DFT results

When electrons in In4SnS8 [R3m] is calculated with r2SCAN with spin–orbit coupling (remark: The undoped crystal's own electrons and holes change the coefficient by 10 μV/K or more up to 10¹⁸ per cm³ at 900 K, and the second set's often at heavier doping and lower temperature too. Those values hang on the gap, and on giving electrons and holes the same relaxation time. r2SCAN usually makes a gap too narrow. HSE06 gives these bands a gap of 1.26 eV), the thermoelectric power at 300 K and a carrier density of 1e+18 cm⁻³ is -262 uV/K, the thermoelectric power at 300 K and a carrier density of 1e+19 cm⁻³ is -100 uV/K and the thermoelectric power at 300 K and a carrier density of 1e+20 cm⁻³ is -28 uV/K.